Computed values

Formula  Case  Functional  Remark  Result
Si(001)/NiSi$_2$(001) heterointerface with Sb atoms occupying Si sites  0.84×10¹⁴ per cm²  r2SCAN meta-GGA  an idealized interface; this method failed its lab check  segregation energy relative to bulk silicon -0.27 eV; impurity segregation energy (interface minus bulk NiSi$_2$) -1.27 eV
Ni_i at the SiO$_2$/Si(001) interface (interface model with a dimer)  1.69×10¹⁴ per cm²  r2SCAN meta-GGA  another sort of site lies lower; an idealized interface; this method failed its lab check  segregation energy relative to bulk silicon -0.22 eV; dopant-induced potential step at the SiO$_2$/Si interface (positive when SiO$_2$ bands rise relative to Si) -0.02 eV
Pt substituting for Ni at the type-A NiSi$_2$(111)/Si(111) interface  1.95×10¹⁴ per cm²  r2SCAN meta-GGA  an idealized interface; this method failed its lab check  impurity segregation energy (interface minus bulk NiSi$_2$) -0.25 eV; change in n-type Schottky barrier height (doped − undoped) -0.02 eV
interstitial F at the SiO$_2$/Si(001) interface, abrupt model  1.69×10¹⁴ per cm²  HSE06 hybrid DFT  another sort of site lies lower; an idealized interface; this method failed its lab check  segregation energy relative to bulk silicon -1.34 eV
(110)-oriented PtSi contact on (111)-oriented silicon, with selenium substituted for silicon at the interface  1.3×10¹⁴ per cm²  r2SCAN meta-GGA  an idealized interface; this method failed its lab check  segregation energy relative to bulk silicon -1.95 eV; impurity segregation energy (interface minus bulk PtSi) -2.42 eV; E(impurity in PtSi) − E(impurity in Si) 0.47 eV; change in n-type Schottky barrier height (doped − undoped) -0.06 eV
As in place of Si at the interface of Ag(111) on Si(111)  1.95×10¹⁴ per cm²  r2SCAN meta-GGA  the reference site may not be converged; an idealized interface; this method failed its lab check  segregation energy relative to bulk silicon -0.96 eV
P in place of Si at the interface of TiSi(010) on Si(110)  1.59×10¹⁴ per cm²  HSE06 hybrid DFT  the contact is strongly strained; an idealized interface; the same calculation in r2SCAN failed its lab check  segregation energy relative to bulk silicon -1.14 eV; impurity segregation energy (interface minus bulk TiSi) -0.12 eV; E(impurity in TiSi) − E(impurity in Si) -1.02 eV
In_Si substitutional defect at the Si(111)/C49-TiSi$_2$(131) interface  1.3×10¹⁴ per cm²  r2SCAN meta-GGA  a nearly equal site gives another shift; an idealized interface; this method failed its lab check  segregation energy relative to bulk silicon -1.19 eV; dopant segregation energy, C49-TiSi$_2$ bulk to interface -1.01 eV; E$_{bulk}$(impurity in C49-TiSi$_2$) − E$_{bulk}$(impurity in Si) -0.18 eV; change in n-type Schottky barrier height (doped − undoped) -0.25 eV
(010)-oriented NiGe contact on (001)-oriented germanium, with phosphorus substituted for germanium at the interface  1.55×10¹⁴ per cm²  HSE06 hybrid DFT  the reference site may not be converged; a lone dopant may differ; an idealized interface; the same calculation in r2SCAN failed its lab check  segregation energy relative to bulk germanium -1.27 eV; impurity segregation energy (interface minus bulk NiGe) -0.28 eV; E(impurity in NiGe) − E(impurity in Ge) -0.99 eV
B_Ge at the GaAs/Ge(110) heterointerface  1.46×10¹⁴ per cm²  r2SCAN meta-GGA  -  segregation energy relative to bulk germanium 0.04 eV
Pt-for-Co substitution at the CoSi$_2$/Si interface, CoSi$_2$(110) ∥ Si(110)  0.8×10¹⁴ per cm²  r2SCAN meta-GGA  the contact is strongly strained; an idealized interface; this method failed its lab check  impurity segregation energy (interface minus bulk CoSi$_2$) -0.11 eV
zirconium substitution for cobalt at the type B interface between CoSi$_2$(111) and Si(111)  1.95×10¹⁴ per cm²  r2SCAN meta-GGA  another sort of site lies lower; the contact is strongly strained; a lone dopant may differ; an idealized interface; this method failed its lab check  impurity segregation energy (interface minus bulk CoSi$_2$) 0.56 eV
Sb in place of P at the interface of Au(001) on InP(001)  1.43×10¹⁴ per cm²  HSE06 hybrid DFT  an idealized interface; the same calculation in r2SCAN failed its lab check on Si and Ge  impurity segregation energy (interface minus bulk InP) -0.20 eV; change in n-type Schottky barrier height (doped − undoped) -0.03 eV